{"compound": "orthorhombic PtCo₂IrSi₄", "space_group": "Pmmm", "method": "PBEsol+DMFT", "Sommerfeld coefficient γ [mJ/(mol K²)]": 26.160}
{"compound": "orthorhombic Np₂PdNaS₄", "space_group": "Cmcm", "method": "DFT (r2SCAN)", "energy above the ground-state hull [meV atom⁻¹]": 56, "cohesion energy [eV/atom]": 4.87, "electronic DOS g(E_F) [per eV per atom]": 0.32, "unenhanced Sommerfeld coefficient γ [mJ/(mol K²)]": 6.00, "density [g/cm³]": 6.63, "SOC-corrected formation energy [eV/atom]": -1.626}
{"compound": "trigonal Cu₂YCaGe₂", "space_group": "P3̄m1", "method": "DFT (r2SCAN)", "energy above the ground-state hull [meV atom⁻¹]": 0.0, "cohesion energy [eV/atom]": 4.27, "electronic DOS g(E_F) [per eV per atom]": 0.35, "unenhanced Sommerfeld coefficient γ [mJ/(mol K²)]": 4.92, "density [g/cm³]": 5.57}
{"compound": "Ti3TaRh", "space_group": "C2/m", "method": "DFT (r2SCAN)", "energy above the ground-state hull [meV atom⁻¹]": 51, "cohesion energy [eV/atom]": 5.84, "electronic DOS g(E_F) [per eV per atom]": 1.04, "unenhanced Sommerfeld coefficient γ [mJ/(mol K²)]": 12.30, "density [g/cm³]": 8.78, "SOC-corrected formation energy [eV/atom]": -0.355}
{"compound": "V6Ga5", "space_group": "P63/mmc", "method": "DFT (r2SCAN)", "energy above the ground-state hull [meV atom⁻¹]": 32, "cohesion energy [eV/atom]": 4.10, "electronic DOS g(E_F) [per eV per atom]": 0.52, "unenhanced Sommerfeld coefficient γ [mJ/(mol K²)]": 13.6, "density [g/cm³]": 6.89}
{"compound": "orthorhombic Y₂CaO₄", "space_group": "Cmcm", "method": "DFT (r2SCAN)", "C_V at 50 K [J/(mol K)]": 20.3, "C_V at 100 K [J/(mol K)]": 60.2, "C_V at 200 K [J/(mol K)]": 119.0, "C_V at 298 K [J/(mol K)]": 144.2, "C_V at 600 K [J/(mol K)]": 165.9, "C_V at 1000 K [J/(mol K)]": 171.5}
{"compound": "orthorhombic NiSc₂In₂", "space_group": "Fmmm", "method": "PBEsol+DMFT", "Sommerfeld coefficient γ [mJ/(mol K²)]": 10.145}
{"compound": "solid PtAl", "method": "DFT (r2SCAN)", "volume change on formation from the elements [%]": -7.00, "enthalpy of formation [kJ/mol]": -214, "energy with respect to the most stable combination of other phases [kJ/mol]": -15.8, "Young's modulus [GPa]": 219, "B [GPa]": 203, "isotropic shear modulus G [GPa]": 83}
{"compound": "trigonal PdPt₃Y₂Si₂", "space_group": "P3m1", "system": "in the Y₂Pt₃PdGa₂ lattice", "method": "PBEsol+DMFT", "Sommerfeld coefficient γ [mJ/(mol K²)]": 8.720}
{"compound": "tetragonal Rh₄ScSr₂As₃", "space_group": "P4̄m2", "method": "DFT (r2SCAN)", "energy above the ground-state hull [meV atom⁻¹]": 57, "cohesion energy [eV/atom]": 4.73, "electronic DOS g(E_F) [per eV per atom]": 0.39, "unenhanced Sommerfeld coefficient γ [mJ/(mol K²)]": 9.1, "density [g/cm³]": 7.50}
{"compound": "monoclinic Sn₂CuPdLa", "space_group": "P2₁/m", "method": "DFT (r2SCAN)", "energy above the ground-state hull [meV atom⁻¹]": 0.0, "cohesion energy [eV/atom]": 4.38, "electronic DOS g(E_F) [per eV per atom]": 0.43, "unenhanced Sommerfeld coefficient γ [mJ/(mol K²)]": 5.05, "density [g/cm³]": 8.20, "SOC-corrected formation energy [eV/atom]": -0.688}
{"compound": "RhPtZnAl", "space_group": "F-43m", "method": "DFT (r2SCAN)", "energy above the ground-state hull [meV atom⁻¹]": 41, "cohesion energy [eV/atom]": 4.91, "electronic DOS g(E_F) [per eV per atom]": 0.51, "unenhanced Sommerfeld coefficient γ [mJ/(mol K²)]": 4.84, "density [g/cm³]": 11.87, "SOC-corrected formation energy [eV/atom]": -0.847}